Q: What does PBEsol+DMFT give for the (100) surface plane of HfCrN in #129 (6.2-Å-thick slab)?
A: The computed band gap is 0.00 eV.

Task: estimate the r²SCAN+rVV10 result for CsRbCl6 in #10.
Answer: volume 29.2 Å³/atom

Task: estimate the r²SCAN+rVV10 with HSE06 band edges result for the point defect Si_Al in InAlTe3 in #9.
Answer: zero phonon line (hole capture at charge 0) 1.16 eV, relaxation energy (hole capture at charge 0) 0.41 eV, mean phonon energy (hole capture at charge 0) 15 meV, lower bound on the Huang Rhys factor (hole capture at charge 0) 28.1, classical barrier to nonradiative capture (hole capture at charge 0) 0.34 eV and emission peak if radiative (hole capture at charge 0) 0.75 eV

Q: What does r²SCAN+rVV10 give for a rhombohedral Ca2PI(10-11)/α-CaF2(111) stack, fit 2?
A: The work of separation is 0.388 J/m², the shortest distance across is 2.22 Å and the interface dipole is 0.389 eV.

Q: What does r²SCAN+rVV10 give for C30H32Cl2Cu2N6O2S2 in C2/m?
A: The mean Bader basin volume (N) is 13.0 Å³, the mean Bader basin volume (H) is 6.0 Å³, the mean Bader basin volume (Cu) is 14.4 Å³, the mean Bader basin volume (C) is 10.1 Å³, the mean Bader basin volume (O) is 17.1 Å³ and the mean Bader basin volume (S) is 15.1 Å³.

Task: estimate the r²SCAN+rVV10 with HSE06 band edges result for interstitial Sb in Ca2Sb2S5 in P21/c (remark: further charges may be stable).
Answer: transition level above valence band (+3/+2) 0.18 eV, transition level below conduction band (+3/+2) 1.96 eV, transition level above valence band (+2/+1) 1.13 eV, transition level below conduction band (+2/+1) 1.01 eV, transition level above valence band (+1/0) 1.38 eV and transition level below conduction band (+1/0) 0.76 eV

Task: estimate the r²SCAN+rVV10 result for CsLiSnTe2 in #12.
Answer: computed least direct gap with spin-orbit coupling 1.13 eV

Q: What does r²SCAN with HSE06 band edges give for the point defect Si_Ga in CuMg2GaSe4 in #121 (remark: further charges may be stable)?
A: The transition level above valence band (+1/-1) is 2.07 eV and the transition level below conduction band (+1/-1) is 0.15 eV.

Task: estimate the r2SCAN result for KGdP4O12 in #15.
Answer: quadrupole coupling size (Gd) 130 MHz and highest NQR line (Gd) 74.3 MHz

Q: What does r2SCAN give for Li3CdGa in #11?
A: The unscreened plasma energy of free electrons is 5.29 eV, the least unscreened plasma energy over polarisations is 4.18 eV, the lowest plasmon is 10.89 eV, the plasmonic quality −ε1/ε2 at 633 nm is 0.25, the sunlight absorbed by an opaque piece is 39 % and the daylight through a 10 nm film is 32 %.

Task: estimate the r²SCAN+rVV10 and r²SCAN result for Sn3GeS4 in #6 (remark: signs depend on the cell's orientation).
Answer: piezoelectric strain coefficient (d31) 0.7 pC/N, piezoelectric strain coefficient (d32) -0.7 pC/N, piezoelectric strain coefficient (d33) -9.3 pC/N and piezoelectric strain coefficient (d35) -2.4 pC/N

Q: What does r2SCAN give for Y7In in #225?
A: The states at the Fermi level is 0.62 per eV per atom.

Task: estimate the SG4 result for In2H2IBr3 in P3m1 (remark: doubtful: it includes the strain energy of another functional's geometry).
Answer: formation energy -0.20 eV/atom

Task: estimate the MACE-MPA-0 (machine-learned potential) result for CaCd2GeSi in #107.
Answer: shear modulus (Hill average) 9.22 GPa, Young's modulus (Hill average) 26.07 GPa, elastic constant C11 82.26 GPa, elastic constant C12 28.03 GPa, elastic constant C13 35.83 GPa and elastic constant C33 90.42 GPa

Q: What does r²SCAN+SOC give for CB electrons in Er2MgGe2 in #127 (remark: The undoped crystal's own electrons and holes change the coefficient by 10 μV/K or more up to 10²¹ per cm³ at 300 K, up to 10²¹ at 600 K and up to 10²¹ at 900 K, and the second set's often at heavier doping and lower temperature too. Those values, of which some even have their sign reversed, hang on the overlap, and on giving electrons and holes the same relaxation time. r2SCAN can close a real gap. In the DFT code and without spin-orbit coupling, HSE06 gives these bands no gap)?
A: The Seebeck coefficient at 900 K (doping 1e+18 per cm³) is 6 μV/K, the Seebeck coefficient at 900 K (doping 1e+19 per cm³) is 6 μV/K, the Seebeck coefficient at 900 K (doping 1e+20 per cm³) is 6 μV/K and the Seebeck coefficient at 900 K (doping 1e+21 per cm³) is 6 μV/K.

Task: estimate the r²SCAN+rVV10 and r²SCAN result for C3H5NO2SZn in #19.
Answer: largest longitudinal e 0.01 C/m², largest longitudinal d 1.3 pC/N, size of hydrostatic d 0.0 pC/N, largest longitudinal g 25.9 mV m/N, largest thickness coupling k2 0.0 % and largest shear thickness coupling k2 0.6 %

Task: estimate the HSE06+SOC result for Sb2TeSe2 in #160.
Answer: undoped Seebeck coefficient (300 K) -55 μV/K, undoped Seebeck coefficient (600 K) 23 μV/K and undoped Seebeck coefficient (900 K) 37 μV/K

Q: What does r²SCAN+rVV10 give for C12H10Br4Hg2N4 in #2?
A: The electron density of states mass is 4.6 m_e, the effective density of conduction states at 300 K is 2.4e+20 per cm³, the distance to the next conduction band is 0.90 eV, the hole mass is 4.0 m_e, the hole density of states mass is 5.6 m_e and the effective density of valence states at 300 K is 3.4e+20 per cm³.

Task: estimate the HSE06 result for Ag migration by the interstitial mechanism in Si3N4 in P63/m (β-phase, charge 0, unpaired electrons: 1).
Answer: migration barrier (along [0 0 1]) 0.07 eV

Task: estimate the r²SCAN with HSE06 band edges result for the point defect Mg_i in Mg2HfO4 in #12.
Answer: zero phonon line (hole capture at charge +1) 4.58 eV, relaxation energy (hole capture at charge +1) 1.00 eV, mean phonon energy (hole capture at charge +1) 70 meV, lower bound on the Huang Rhys factor (hole capture at charge +1) 14.4, classical barrier to nonradiative capture (hole capture at charge +1) 3.20 eV and emission peak if radiative (hole capture at charge +1) 3.58 eV

Task: estimate the r2SCAN result for Li3WRh4 in #139.
Answer: states at the Fermi level 0.33 per eV per atom

Q: What does r²SCAN+U give for Cu2Co3O5 in #7?
A: The volume is 10.2 Å³/atom.

Task: estimate the r2SCAN result for Pd4Ge in #65.
Answer: elastic constant (C11) 219 GPa, elastic constant (C12) 127 GPa, elastic constant (C13) 148 GPa, elastic constant (C22) 228 GPa, elastic constant (C23) 131 GPa and elastic constant (C33) 214 GPa

Q: What does r2SCAN give for Ag4Bi2O5 in #52?
A: The formation energy is -0.67 eV/atom.

Q: What does r2SCAN give for YMoN3 in #40 (for T = 600 K)?
A: The lattice thermal conductivity is 2.9 W/(m K), the isotopically pure lattice thermal conductivity is 2.9 W/(m K), the lattice thermal conductivity in 100 nm grains is 2.3 W/(m K), the lattice thermal diffusivity is 1.1 mm²/s, the isochoric heat capacity is 2.58 MJ/(m³ K) and the heat capacity weighted anharmonic linewidth percent of frequency is 5.1.

Task: estimate the r²SCAN+rVV10 result for CsRbSr2As2 in #99.
Answer: nearest neighbours (Sr–As) 3.11 Å, nearest neighbours (Rb–As) 3.47 Å and nearest neighbours (Cs–As) 3.52 Å

Q: What does r²SCAN+rVV10 give for Th2H2TeSe2 in #166?
A: The formation energy is -1.44 eV/atom.

Q: What does r²SCAN+rVV10 give for the (101) surface plane of P4S6 in #14?
A: The surface energy is 0.16 J/m2.

Task: estimate the r²SCAN with HSE06 band edges result for Al on Ge's site in CaMgGe2O6 in C2/c (remark: further charges may be stable).
Answer: unpaired electrons (charge +2) 1, unpaired electrons (charge 0) 1 and unpaired electrons (charge -1) 0.00

Q: What does r²SCAN+U shifted to the HSE06 gap give for Ra3MnO5 in I4/mcm?
A: The refractive index at long wavelengths is 2.00, the electronic permittivity is 4.01, the refractive index at 589 nm is 2.07, the birefringence at long wavelengths is 0.059, the birefringence at 589 nm is 0.066 and the onset of direct absorption at 1 per μm is 2.72 eV.

Task: estimate the r²SCAN+rVV10 result for a-Hf–La–Si–Ba–O–N (21.6 at.% Hf, 10.4 at.% La, 3 at.% Si, 2.2 at.% Ba, 53.9 at.% O and 8.8 at.% N) (remark: a learned potential made the glass; this method failed its lab check; its conductivities tend to be low).
Answer: Allen-Feldman thermal conductivity (600 K) 0.798 W/(m K)

Task: estimate the BEEF-vdW result for GePtS2Te2 in #164.
Answer: volume 23.1 Å³/atom